Simulation summary

Calculations on Zn₄RhMg (space group F4̄3m) with r2SCAN yield a main component V_zz of the EFG tensor at Mg of 0.00 ×10²¹ V/m², a main component V_zz of the EFG tensor at Rh of 0.00 ×10²¹ V/m², a main component V_zz of the EFG tensor at Zn of -2.04 ×10²¹ V/m², a Zn quadrupolar asymmetry parameter η_Q of 0.00, a magnitude of C_Q(Zn) of 6.02 MHz and a maximum zinc nuclear quadrupole resonance (NQR) frequency of 1.81 MHz.

With r2SCAN, we obtain for Hg2ZnS3 (space group Cmc21) (at 300 K) a third-order force as a percentage of the second-order force for classical thermal displacements of 25, a % of heat-carrying phonon scattering from 4ph processes of 33 and a coherences' conductivity κ_C as a percentage of total lattice thermal conductivity of 15.

Calculations on Ca2AgPt3 (space group R-3m) with MACE-MPA-0 (machine-learned potential) yield a bulk elastic modulus of 99 GPa.

With r2SCAN, we obtain for Zn₁₁YGe (space group C2/m) a maximum ρλ over the transport axes of 18.1 ×10⁻¹⁶ Ω m².

With r2SCAN, we obtain for non-crystalline Fe₀.₇₇Co₀.₁₂Ta₀.₁₁ (remark: a learned potential made the glass) a mass per unit volume of 9.273 g cm⁻³, an average atomic coordination of 12.727, a bond length averaged over all bonds of 2.620 angstrom and a ΔE_form of 0.110 eV atom⁻¹.

Calculations on Pa-3 CoS2(100) on Pnma Sb2S3(100) with r²SCAN+rVV10 yield a shortest interatomic distance across the interface of 3.17 angstrom and an interface dipole potential step ΔV of 0.01 eV.

With r2SCAN, we obtain for In₃NiMgLa (space group Pmma) an ε_2^inter(3 eV) of 17 and an ε_2^inter(5 eV) of 6.5.

With HSE06, we obtain for C₁₃H₁₁N₃O (space group P1̄) a calculated smallest direct gap of 3.69 eV and a calculated energy gap including spin-orbit interaction of 3.57 eV.

With r2SCAN, we obtain for Al₂ZnSe₃S (space group P1) (for T = 300 K) a median free path of the heat carriers of 150 nm, a v_median of heat-carrying phonons of 2.6 km s⁻¹ and a median τ of heat-carrying phonons of 54 ps.

With r²SCAN+rVV10, we obtain for Cu₂NiGeP₄ (space group Cm) a crystal density of 4.98 g cm⁻³, an energy relative to the most stable decomposition products of 185 meV per atom, an E_coh per atom of 3.99 eV atom⁻¹ and a DOS(E_F) of 0.31 per eV per atom.

Calculations on Ga₃Rh₂Sr (space group Cmcm) with r2SCAN yield an ε_2^inter(3 eV) of 6.6 and an ε_2^inter(5 eV) of 6.1.

Calculations on SbSe₆IF₆ (space group P2/c) with r²SCAN+rVV10 yield a distance to the convex hull of 0.0 meV per atom, an E_coh per atom of 3.12 eV atom⁻¹, a crystal density of 4.34 g cm⁻³ and a ΔH_f (incl. SOC) of -1.279 eV atom⁻¹.